Simulation summary

formula; space group; functional; result
Mn2As; P4/nmm; DFT-r2SCAN; "Bader volume averaged over Mn sites 12.4 Å^3; Bader volume averaged over As sites 22.3 Å^3"
PS5Y7; C2/m; DFT-r2SCAN; "Bader volume averaged over Y sites 17.3 Å^3; Bader volume averaged over P sites 32.9 Å^3; Bader volume averaged over S sites 26.8 Å^3"
AsFe2LaN; Cmcm; DFT-r2SCAN; "Bader volume averaged over La sites 19.2 Å^3; Bader volume averaged over Fe sites 12.2 Å^3; Bader volume averaged over As sites 20.4 Å^3; Bader volume averaged over N sites 13.4 Å^3"
Na4Cr3UO14; P-1; DFT-r2SCAN; "Bader volume averaged over Na sites 8.9 Å^3; Bader volume averaged over Cr sites 7.2 Å^3; Bader volume averaged over U sites 14.2 Å^3; Bader volume averaged over O sites 17.2 Å^3"
F9FrTi3; C2/m; r2SCAN+U; "Bader volume averaged over Fr sites 38.4 Å^3; Bader volume averaged over Ti sites 8.8 Å^3; Bader volume averaged over F sites 15.4 Å^3"
Ag7Te; Fm-3m; DFT-r2SCAN; "Bader volume averaged over Ag sites 18.1 Å^3; Bader volume averaged over Te sites 23.1 Å^3"
H6Mg2Os; Fm-3m; DFT-r2SCAN; "Bader volume averaged over Mg sites 5.6 Å^3; Bader volume averaged over Os sites 20.3 Å^3; Bader volume averaged over H sites 7.0 Å^3"
O8PmS2Tl; C2/m; DFT-r2SCAN; "Bader volume averaged over Tl sites 32.2 Å^3; Bader volume averaged over Pm sites 16.6 Å^3; Bader volume averaged over S sites 3.6 Å^3; Bader volume averaged over O sites 17.7 Å^3"